DFT results

[PBEsol+DMFT] YNiGa₂ (Cmcm), (001)-oriented surface, thickness t = 6.6 Å: γ_el = 11.188 mJ/(mol K²)
[DFT (r2SCAN)] Y₂Pt₃Zn (P6₃/mmc): energy above the hull (EAH) = 38 meV atom⁻¹, cohesive energy per atom = 5.58 eV/atom, total density of states (TDOS) at E_F = 0.47 per eV per atom, band-structure Sommerfeld coefficient γ_band = 6.66 mJ/(mol K²), crystal density = 12.47 g/cc, formation energy per atom including spin-orbit coupling = -1.104 eV/atom
[DFT (r2SCAN)] Sr₂InGa (P2₁/m): energy above the hull (EAH) = 22 meV atom⁻¹, cohesive energy per atom = 2.72 eV/atom, total density of states (TDOS) at E_F = 0.14 per eV per atom, band-structure Sommerfeld coefficient γ_band = 1.36 mJ/(mol K²), crystal density = 4.48 g/cc
[DFT (r2SCAN)] YSc₂Ag₆ (C2/m): energy above the hull (EAH) = 83 meV atom⁻¹, cohesive energy per atom = 3.48 eV/atom, total density of states (TDOS) at E_F = 0.45 per eV per atom, band-structure Sommerfeld coefficient γ_band = 9.63 mJ/(mol K²), crystal density = 7.76 g/cc
[r²SCAN+rVV10] Tl₂PaSn₂S₆ (C2/m): energy above the hull (EAH) = 51 meV atom⁻¹, cohesive energy per atom = 4.23 eV/atom, total density of states (TDOS) at E_F = 0.47 per eV per atom, band-structure Sommerfeld coefficient γ_band = 12.1 mJ/(mol K²), crystal density = 5.77 g/cc, formation energy per atom including spin-orbit coupling = -0.841 eV/atom
[DFT (r2SCAN)] Sr₄Ag₂Ga (R3̄m): energy above the hull (EAH) = 66 meV atom⁻¹, cohesive energy per atom = 2.50 eV/atom, total density of states (TDOS) at E_F = 0.62 per eV per atom, band-structure Sommerfeld coefficient γ_band = 10.22 mJ/(mol K²), crystal density = 4.49 g/cc
[DFT (r2SCAN)] TiCuAl₂ (P4/mmm): energy above the hull (EAH) = 47 meV atom⁻¹, cohesive energy per atom = 4.30 eV/atom, total density of states (TDOS) at E_F = 0.52 per eV per atom, band-structure Sommerfeld coefficient γ_band = 4.88 mJ/(mol K²), crystal density = 4.75 g/cc
[DFT (r2SCAN)] Y₅Mg₂₄ (I4̄3m): C_V,m at 50 K = 188 J/(mol K), C_V,m at 100 K = 455 J/(mol K), C_V,m at 200 K = 635 J/(mol K), C_V,m at 298 K = 682 J/(mol K), C_V,m at 600 K = 713 J/(mol K), C_V,m at 1000 K = 719 J/(mol K)
[r²SCAN+rVV10] Tb₇MnBr₁₂ (R3̄): 50 K vibrational entropy = 168 J/(mol K), 100 K vibrational entropy = 398 J/(mol K), 200 K vibrational entropy = 704 J/(mol K), 298 K vibrational entropy = 896 J/(mol K), 600 K vibrational entropy = 1240 J/(mol K), 1000 K vibrational entropy = 1494 J/(mol K)
[DFT (r2SCAN)] Fe₅GaAl₄ (P4/mmm): energy above the hull (EAH) = 2 meV atom⁻¹, cohesive energy per atom = 4.28 eV/atom, total density of states (TDOS) at E_F = 0.21 per eV per atom, band-structure Sommerfeld coefficient γ_band = 5.0 mJ/(mol K²), crystal density = 5.93 g/cc
[r²SCAN+rVV10] Sr3Ca2Bi3 (P63/mcm): energy above the hull (EAH) = 14 meV atom⁻¹, cohesive energy per atom = 3.30 eV/atom, total density of states (TDOS) at E_F = 0.03 per eV per atom, band-structure Sommerfeld coefficient γ_band = 0.56 mJ/(mol K²), crystal density = 5.71 g/cc, formation energy per atom including spin-orbit coupling = -1.041 eV/atom
[r²SCAN+rVV10] Tl₂Cr₃Te₆ (C2/m): energy above the hull (EAH) = 9 meV atom⁻¹, cohesive energy per atom = 3.23 eV/atom, total density of states (TDOS) at E_F = 0.28 per eV per atom, band-structure Sommerfeld coefficient γ_band = 7.3 mJ/(mol K²), crystal density = 6.84 g/cc, formation energy per atom including spin-orbit coupling = -0.390 eV/atom